DFT results

tetragonal Ba2AgSn7 in P-4m2, No. 115; r2SCAN; plasma frequency: 4.53 eV; rms Fermi velocity: 8.32 ×10⁵ m/s; resistivity times mean free path: 22.7 ×10⁻¹⁶ Ω m²; lowest plasma frequency: 1.01 eV; highest plasma frequency: 5.50 eV; resistivity times mean free path along best axis: 15.8 ×10⁻¹⁶ Ω m²
monoclinic ZnAu2F8 in P2_1/c, No. 14; r2SCAN; energy above hull: 0.0 meV/atom; cohesive energy: 2.98 eV/atom; density: 6.58 g/cm³; formation energy with spin-orbit coupling: -1.603 eV/atom
trigonal In3Se2S in P3m1, No. 156, under 3 GPa pressure; rev-vdW-DF2; bulk modulus: 47 GPa
orthorhombic C2HgN2O2 in Cmce, No. 64; HSE06+BSE; binding energy of the lowest direct exciton: 1.726 eV; energy of the lowest bright exciton: 4.297 eV; refractive index at 589 nm with excitons: 1.910
orthorhombic Li2FeSiO4 in Pnma, No. 62; r2SCAN+U; field gradient Vzz (Si): -0.36 ×10²¹ V/m²; field gradient's asymmetry (Si): 0.23
ThFe2SiC in Cmcm; r2SCAN with spin–orbit coupling; orbital moments (spins along b, Fe): 0.070 μB
cubic MgZrPd2(110) surface in Fm-3m, No. 225, 9.2-Å-thick slab; PBEsol; work function: 3.98 eV
monoclinic AgMoO3F in P2_1/m, No. 11; r2SCAN; energy above hull: 0.0 meV/atom; cohesive energy: 4.80 eV/atom; density: 5.32 g/cm³